Computed values

crystal; symmetry; functional; remark; result
Zn5Au; #189; DFT (r2SCAN); -; unit cell volume (6 atoms) 87.06 Å³
Sn2Cd2S3Se; Pmm2; DFT (r2SCAN); -; "cell volume 243.1 Å³; number of formula units Z 1"
PbNa4S4; #114; DFT (r2SCAN); -; cell volume V (18 atoms) 435.6 Å³
SrPb4Te5; #166; PET-OMat-S (machine-learned potential); -; "unit cell volume (hexagonal axes) 1083 Å³; number of atoms in the cell 30"
CuBS2; I-42d; vdW-DF2; -; "volume of the conventional unit cell 245.3 Å³; number of formula units Z 4"
A15 AuV3; -; PET-OMAD-S (machine-learned potential); -; "conventional cell volume 111.0 Å³; number of formula units Z 2"
ordered Mg0.5Zn0.5O; #26; DFT (r2SCAN); -; unit-cell volume (8 atoms) 94.48 Å³
TlLiRbSb; #160; DFT (r2SCAN); -; "unit cell volume (hexagonal axes) 410.6 Å³; number of formula units Z 3"
ZrPt7; I4/mmm; EAM (force field); -; "unit-cell volume (Z = 2) 258.4 Å³; volume per atom 16.15 Å³"
HgLiRbF6; #149; vdW-DF-C09; -; unit cell volume (9 atoms) 153.9 Å³
InZn2Ti3; #123; DFT (r2SCAN); -; unit cell volume (Z = 1) 98.65 Å³
HfSiS; #129; DFT (PBEsol); -; "cell volume V 97.14 Å³; number of formula units Z 2"
Au5Sr; #191; DFT (LDA); doubtful: the k-mesh, or the interpolation on it, may be too coarse; "conventional cell volume 122.5 Å³; number of atoms in the cell 6"
Ir6Mg2B; #225; DFT (r2SCAN); -; cell volume (Z = 4) 502.2 Å³
Mn2VCaO7; #59; PBE+U; -; "unit-cell volume 293.7 Å³; number of atoms in the cell 22"
ZnHgMg2Te4; #160; PET-MAD-S 1.6 (machine-learned potential); -; unit cell volume (hexagonal axes, 24 atoms) 787.8 Å³
SnGeSi2O8; #35; MACE-MPA-0+D3(BJ) (machine-learned potential); -; "volume of the unit cell 224.7 Å³; number of atoms in the cell 24; volume per atom 9.363 Å³"
SnMg4Te5; #71; MS1; -; "conventional cell volume 550.6 Å³; number of atoms in the cell 20"
Nb2TiHfSr4O12; #139; WC; -; "unit-cell volume 517.2 Å³; number of formula units Z 2"
Ni2Fe; #69; DFT (PBE); -; "unit cell volume 134.0 Å³; number of formula units Z 4"
Pd4TiZrHf2Ge8; #107; SevenNet-0 (machine-learned potential); -; "unit-cell volume 550.5 Å³; number of formula units Z 2"
In2ScLa3; #164; DFT (PBE); -; cell volume V (6 atoms) 185.5 Å³
AgPd3; #65; DFT (PBEsol); -; "unit cell volume (Z = 2) 120.1 Å³; volume per atom 15.01 Å³"
Au8SiGe3S12; P1; DFT (r2SCAN); -; "unit cell volume 575.8 Å³; number of formula units Z 1"